DFT results

| Formula | Symmetry | Method | Remark | Total spin moment [μB/formula unit] |
|---|---|---|---|---|
| WCl4 | C2/m, No. 12 | HSEsol | - | 0.00 |
| Mg3Hg12RuS16 | Fmm2, No. 42 | r2SCAN+rVV10 | - | 0.00 |
| Na2Se2O7 | P-1, No. 2 | r2SCAN | - | 0.00 |
| Fe4RhCo3 | P4/mmm, No. 123 | PBEsol | - | 17.46 |
| MoCrB4 | P3m1, No. 156 | r2SCAN | the magnetic order is undecided | 0.00 |
| V12Co8ZnSi3 | R-3m, No. 166 | r2SCAN | the magnetic order is undecided | 13.50 |
| Y6CoTe2 | Amm2, No. 38 | r2SCAN | - | 0.00 |
| Cs2Ba25Ti2O28 | P4mm, No. 99 | r2SCAN+rVV10 | - | 0.00 |
| Tc2IrN | P-6m2, No. 187 | r2SCAN | - | 0.00 |
| Y3GaS6 | R3, No. 146 | r2SCAN | - | 0.00 |
| BaLaAl | Cmcm, No. 63 | r2SCAN | - | 0.00 |
| Cu3GeO4 | C2/m, No. 12 | r2SCAN | the magnetic order is undecided | 1.00 |